r2SCAN gives tetragonal YAgCr2O8 (space group I-4, no. 82) a me* of 1.70 m₀.
r2SCAN+rVV10 predicts that orthorhombic InSb3S6 (space group Cmc2_1, no. 36) has a me* of 0.70 m₀.
r2SCAN+D4 gives tetragonal ordered In0.5Ga0.125Al0.375As (space group I-4m2, no. 119) a me* of 0.07 m₀.
r2SCAN+rVV10 gives orthorhombic Ba2TaAs3 (space group Cmce, no. 64) a me* of 0.32 m₀.